DFT results

Formula & Space group & Theory & Remark & Result & measured \\
\hline
orthorhombic sodium nickel cobalt fluoride NaNiCo2F8 & #65 & r²SCAN+U & - & convex hull distance ΔE_hull 28 meV atom⁻¹; volumetric mass density 4.16 g cm⁻³ & - \\
monoclinic CaZrGe2O7 & #5 & r²SCAN & - & convex hull distance ΔE_hull 5 meV atom⁻¹; cohesive energy E_c 5.90 eV/atom; volumetric mass density 4.37 g cm⁻³ & - \\
KNp4O12 & Im-3m & r²SCAN & - & convex hull distance ΔE_hull 67 meV atom⁻¹; cohesive energy E_c 6.03 eV/atom; volumetric mass density 6.87 g cm⁻³; ΔH_f (incl. SOC) -3.015 eV/atom & - \\
monoclinic C3H6N10O2 & #7 & r²SCAN+rVV10 & - & convex hull distance ΔE_hull 379 meV atom⁻¹; cohesive energy E_c 4.34 eV/atom; volumetric mass density 1.72 g cm⁻³ & - \\
monoclinic lutetium ruthenium oxide Lu5Ru2O12 & #12 & r²SCAN & - & convex hull distance ΔE_hull 0.0 meV atom⁻¹; cohesive energy E_c 6.55 eV/atom; volumetric mass density 8.98 g cm⁻³ & - \\
triclinic AgTcO4F & #2 & r²SCAN+rVV10 & - & convex hull distance ΔE_hull 95 meV atom⁻¹; cohesive energy E_c 4.37 eV/atom; volumetric mass density 5.15 g cm⁻³ & - \\
tetragonal LaYO2I2 & #99 & r²SCAN+rVV10 & - & convex hull distance ΔE_hull 21 meV atom⁻¹; cohesive energy E_c 5.92 eV/atom; volumetric mass density 5.69 g cm⁻³; ΔH_f (incl. SOC) -3.045 eV/atom & - \\
orthorhombic silver titanium tin sulfide Ag2TiSnS4 & #31 & r²SCAN & - & convex hull distance ΔE_hull 68 meV atom⁻¹; cohesive energy E_c 3.87 eV/atom; volumetric mass density 4.43 g cm⁻³; ΔH_f (incl. SOC) -0.675 eV/atom & - \\
triclinic plutonium vanadium oxide PuVO3 & #2 & r²SCAN+U & - & convex hull distance ΔE_hull 0.0 meV atom⁻¹; volumetric mass density 9.67 g cm⁻³; ΔH_f (incl. SOC) -3.060 eV/atom & PuVO3 (perovskite, Pnma): density 9.465 g/cm³ (from unit-cell volume) \\
monoclinic C2H10MoN2O10S2 & #15 & r²SCAN+U+rVV10 & - & convex hull distance ΔE_hull 103 meV atom⁻¹; volumetric mass density 2.61 g cm⁻³ & - \\
rhombohedral gadolinium indium selenide GdInSe2 & #166 & r²SCAN+rVV10 & - & convex hull distance ΔE_hull 53 meV atom⁻¹; cohesive energy E_c 4.55 eV/atom; volumetric mass density 6.25 g cm⁻³ & - \\
triclinic SmBO3 & #2 & r²SCAN & 4f levels left out & convex hull distance ΔE_hull 10 meV atom⁻¹; volumetric mass density 5.91 g cm⁻³ & - \\
hexagonal AlPo & #194 & r²SCAN+rVV10 & - & convex hull distance ΔE_hull 12 meV atom⁻¹; cohesive energy E_c 3.31 eV/atom; volumetric mass density 5.81 g cm⁻³; ΔH_f (incl. SOC) -0.112 eV/atom & - \\
BaSnF4 & Cmcm & r²SCAN & - & convex hull distance ΔE_hull 93 meV atom⁻¹; cohesive energy E_c 4.71 eV/atom; volumetric mass density 4.41 g cm⁻³; ΔH_f (incl. SOC) -3.240 eV/atom & BaSnF4 (tetragonal, P4/nmm): density 5.15 g/cm³ (X-ray density) \\
tetragonal strontium protactinium plutonium oxide SrPa2PuO8 & #119 & r²SCAN & - & convex hull distance ΔE_hull 33 meV atom⁻¹; cohesive energy E_c 7.14 eV/atom; volumetric mass density 9.51 g cm⁻³; ΔH_f (incl. SOC) -3.784 eV/atom & - \\
monoclinic SrBiBSe4 & #12 & r²SCAN+rVV10 & - & convex hull distance ΔE_hull 61 meV atom⁻¹; cohesive energy E_c 3.94 eV/atom; volumetric mass density 5.57 g cm⁻³; ΔH_f (incl. SOC) -0.825 eV/atom & - \\
orthorhombic BaW2O6(TeO3) & #62 & r²SCAN & - & convex hull distance ΔE_hull 0.0 meV atom⁻¹; cohesive energy E_c 5.81 eV/atom; volumetric mass density 6.65 g cm⁻³; ΔH_f (incl. SOC) -2.277 eV/atom & - \\
C13H11ClO3S & P-1 & r²SCAN+rVV10 & - & convex hull distance ΔE_hull 241 meV atom⁻¹; cohesive energy E_c 4.98 eV/atom; volumetric mass density 1.56 g cm⁻³ & - \\
monoclinic rubidium potassium uranium bromide Rb2KUBr8 & #10 & r²SCAN+U & - & convex hull distance ΔE_hull 99 meV atom⁻¹; volumetric mass density 3.37 g cm⁻³ & - \\
cubic cobalt iron sulfide Co5FeS8 & #216 & r²SCAN & - & convex hull distance ΔE_hull 11 meV atom⁻¹; cohesive energy E_c 4.24 eV/atom; volumetric mass density 4.73 g cm⁻³ & - \\
Ba(H2Se)(SeH)2 & Pmc21 & r²SCAN+rVV10 & - & convex hull distance ΔE_hull 8 meV atom⁻¹; cohesive energy E_c 3.09 eV/atom; volumetric mass density 3.87 g cm⁻³ & - \\
tetragonal thallium zinc tin sulfide Tl2ZnSnS4 & #121 & r²SCAN+rVV10 & - & convex hull distance ΔE_hull 30 meV atom⁻¹; cohesive energy E_c 3.37 eV/atom; volumetric mass density 6.16 g cm⁻³; ΔH_f (incl. SOC) -0.562 eV/atom & - \\
MgAl2B28 & P1 & r²SCAN & - & convex hull distance ΔE_hull 0.0 meV atom⁻¹; cohesive energy E_c 5.99 eV/atom; volumetric mass density 2.61 g cm⁻³ & Mg0.5AlB14 (alloy, MgAlB14 type, orthorhombic, Imma): density 2.6 g/cm³ \\
rhombohedral Ba8Bi3PI4 & #166 & r²SCAN+rVV10 & - & convex hull distance ΔE_hull 13 meV atom⁻¹; cohesive energy E_c 3.78 eV/atom; volumetric mass density 5.27 g cm⁻³; ΔH_f (incl. SOC) -1.588 eV/atom & - \\
monoclinic chromium fluoride CrF4 & #14 & r²SCAN+U+rVV10 & - & convex hull distance ΔE_hull 40 meV atom⁻¹; volumetric mass density 3.69 g cm⁻³ & CrF4 (amorphous): density 2.89 g/cm³ \\
orthorhombic barium silver titanium oxide BaAg2TiO4 & #23 & r²SCAN & - & convex hull distance ΔE_hull 102 meV atom⁻¹; cohesive energy E_c 5.06 eV/atom; volumetric mass density 6.14 g cm⁻³ & - \\
Ba5CaAg4 & C2/m & r²SCAN & - & convex hull distance ΔE_hull 48 meV atom⁻¹; cohesive energy E_c 2.55 eV/atom; volumetric mass density 4.58 g cm⁻³ & - \\
Rb5ThF9 & Cmc21 & r²SCAN & - & convex hull distance ΔE_hull 0.0 meV atom⁻¹; cohesive energy E_c 4.65 eV/atom; volumetric mass density 4.60 g cm⁻³; ΔH_f (incl. SOC) -3.481 eV/atom & - \\
triclinic CuSn(SO4)2 & #2 & r²SCAN & - & convex hull distance ΔE_hull 81 meV atom⁻¹; cohesive energy E_c 4.27 eV/atom; volumetric mass density 4.36 g cm⁻³; ΔH_f (incl. SOC) -1.283 eV/atom & - \\
monoclinic rubidium thallium tungsten sulfide RbTlWS4 & #11 & r²SCAN+rVV10 & - & convex hull distance ΔE_hull 19 meV atom⁻¹; cohesive energy E_c 4.27 eV/atom; volumetric mass density 4.83 g cm⁻³; ΔH_f (incl. SOC) -0.826 eV/atom & - \\
tetragonal barium lanthanum platinum telluride BaLa2PtTe5 & #127 & r²SCAN+rVV10 & - & convex hull distance ΔE_hull 110 meV atom⁻¹; cohesive energy E_c 4.76 eV/atom; volumetric mass density 6.93 g cm⁻³; ΔH_f (incl. SOC) -1.480 eV/atom & - \\
monoclinic calcium bismuth gallium oxide CaBiGaO5 & #15 & r²SCAN & - & convex hull distance ΔE_hull 2 meV atom⁻¹; cohesive energy E_c 4.60 eV/atom; volumetric mass density 6.04 g cm⁻³; ΔH_f (incl. SOC) -1.869 eV/atom & - \\